Q: What does r²SCAN+rVV10 give for SnCd₂SiAs₄ (I4̄2m) (at T = 300 K)?
A: The wavenumber below which modes carry 50% of the heat in a polycrystal with 100 nm grains is 47 1/cm and the wavenumber below which modes carry 90% of the heat in a polycrystal with 100 nm grains is 110 1/cm.

Task: estimate the r²SCAN result for La₈O₈Te₃Se (P4/mmm) (at T = 300 K).
Answer: wavenumber below which modes carry 50% of the heat in a polycrystal with 100 nm grains 80 1/cm and wavenumber below which modes carry 90% of the heat in a polycrystal with 100 nm grains 349 1/cm

Task: estimate the r²SCAN result for GeSi (P3̄m1) (at T = 600 K).
Answer: wavenumber below which modes carry 50% of the heat in a polycrystal with 100 nm grains 110 1/cm and wavenumber below which modes carry 90% of the heat in a polycrystal with 100 nm grains 232 1/cm

Q: What does r²SCAN give for Sn₂BeMgP₄ (I4̄) (at T = 600 K)?
A: The wavenumber below which modes carry 50% of the heat in a polycrystal with 100 nm grains is 66 1/cm and the wavenumber below which modes carry 90% of the heat in a polycrystal with 100 nm grains is 152 1/cm.

Task: estimate the r²SCAN result for Ba2Cu3O4F2 (I4/mmm) (at 300 K).
Answer: wavenumber below which modes carry 50% of the heat in a polycrystal with 100 nm grains 138 1/cm and wavenumber below which modes carry 90% of the heat in a polycrystal with 100 nm grains 452 1/cm

Task: estimate the r²SCAN result for Ba3MgSi2 (Ibam) (at 300 K).
Answer: wavenumber below which modes carry 50% of the heat in a polycrystal with 100 nm grains 40 1/cm and wavenumber below which modes carry 90% of the heat in a polycrystal with 100 nm grains 87 1/cm

Task: estimate the r²SCAN+U result for Sc₂Ni₂O₇ (Fd3̄m) (at T = 600 K).
Answer: wavenumber below which modes carry 50% of the heat in a polycrystal with 100 nm grains 105 1/cm and wavenumber below which modes carry 90% of the heat in a polycrystal with 100 nm grains 430 1/cm

Task: estimate the r²SCAN result for GaIrRuZr (F4̄3m) (at T = 300 K).
Answer: wavenumber below which modes carry 50% of the heat in a polycrystal with 100 nm grains 99 1/cm and wavenumber below which modes carry 90% of the heat in a polycrystal with 100 nm grains 174 1/cm

Task: estimate the r²SCAN+rVV10 result for BaLa2Se4 (Pnma) (at 300 K).
Answer: wavenumber below which modes carry 50% of the heat in a polycrystal with 100 nm grains 49 1/cm and wavenumber below which modes carry 90% of the heat in a polycrystal with 100 nm grains 108 1/cm

Task: estimate the r²SCAN+rVV10 result for Al₂MgTe₄ (I4̄) (at T = 300 K).
Answer: wavenumber below which modes carry 50% of the heat in a polycrystal with 100 nm grains 44 1/cm and wavenumber below which modes carry 90% of the heat in a polycrystal with 100 nm grains 86 1/cm

Task: estimate the r²SCAN result for Zn₃MgS₄ (P4̄3m) (at T = 600 K).
Answer: wavenumber below which modes carry 50% of the heat in a polycrystal with 100 nm grains 60 1/cm and wavenumber below which modes carry 90% of the heat in a polycrystal with 100 nm grains 126 1/cm

Q: What does r²SCAN give for TaO₂ (tantalum(IV) oxide) (I4₁/a) (at T = 600 K)?
A: The wavenumber below which modes carry 50% of the heat in a polycrystal with 100 nm grains is 79 1/cm and the wavenumber below which modes carry 90% of the heat in a polycrystal with 100 nm grains is 262 1/cm.

Q: What does r²SCAN give for AgAlSiO4 (I-4) (at 300 K)?
A: The wavenumber below which modes carry 50% of the heat in a polycrystal with 100 nm grains is 142 1/cm and the wavenumber below which modes carry 90% of the heat in a polycrystal with 100 nm grains is 391 1/cm.

Task: estimate the r²SCAN+U result for V₂TiO₆ (Cm) (at T = 600 K).
Answer: wavenumber below which modes carry 50% of the heat in a polycrystal with 100 nm grains 94 1/cm and wavenumber below which modes carry 90% of the heat in a polycrystal with 100 nm grains 329 1/cm

Q: What does r²SCAN+rVV10 give for SnRb₂SbH (P2₁/m) (at T = 300 K)?
A: The wavenumber below which modes carry 50% of the heat in a polycrystal with 100 nm grains is 34 1/cm and the wavenumber below which modes carry 90% of the heat in a polycrystal with 100 nm grains is 68 1/cm.

Q: What does r²SCAN+U give for ZrMnBa₂O₆ (Fm3̄m) (at T = 600 K)?
A: The wavenumber below which modes carry 50% of the heat in a polycrystal with 100 nm grains is 95 1/cm and the wavenumber below which modes carry 90% of the heat in a polycrystal with 100 nm grains is 343 1/cm.

Q: What does r²SCAN+U give for NiMgF₄ (I4₁md) (at T = 300 K)?
A: The wavenumber below which modes carry 50% of the heat in a polycrystal with 100 nm grains is 118 1/cm and the wavenumber below which modes carry 90% of the heat in a polycrystal with 100 nm grains is 264 1/cm.

Q: What does r²SCAN give for Pt₃BiO₈ (P6₃mc) (at T = 600 K)?
A: The wavenumber below which modes carry 50% of the heat in a polycrystal with 100 nm grains is 65 1/cm and the wavenumber below which modes carry 90% of the heat in a polycrystal with 100 nm grains is 200 1/cm.

Task: estimate the r²SCAN+U result for Sr2CoNbO6 (Fm-3m) (at 300 K).
Answer: wavenumber below which modes carry 50% of the heat in a polycrystal with 100 nm grains 149 1/cm and wavenumber below which modes carry 90% of the heat in a polycrystal with 100 nm grains 373 1/cm

Q: What does r²SCAN give for GaVO4 (Cmcm) (at 600 K)?
A: The wavenumber below which modes carry 50% of the heat in a polycrystal with 100 nm grains is 102 1/cm and the wavenumber below which modes carry 90% of the heat in a polycrystal with 100 nm grains is 334 1/cm.

Task: estimate the r²SCAN result for Ce3CuGeS7 (P63) (at 300 K).
Answer: wavenumber below which modes carry 50% of the heat in a polycrystal with 100 nm grains 42 1/cm and wavenumber below which modes carry 90% of the heat in a polycrystal with 100 nm grains 101 1/cm

Task: estimate the r²SCAN+rVV10 result for Zn₂MgTe₃ (Cc) (at T = 300 K).
Answer: wavenumber below which modes carry 50% of the heat in a polycrystal with 100 nm grains 42 1/cm and wavenumber below which modes carry 90% of the heat in a polycrystal with 100 nm grains 87 1/cm

Q: What does r²SCAN give for ZrO2 (Pnma) (at 600 K)?
A: The wavenumber below which modes carry 50% of the heat in a polycrystal with 100 nm grains is 115 1/cm and the wavenumber below which modes carry 90% of the heat in a polycrystal with 100 nm grains is 379 1/cm.

Task: estimate the r²SCAN+U result for NiMgGeO₄ (Imma) (at T = 300 K).
Answer: wavenumber below which modes carry 50% of the heat in a polycrystal with 100 nm grains 130 1/cm and wavenumber below which modes carry 90% of the heat in a polycrystal with 100 nm grains 300 1/cm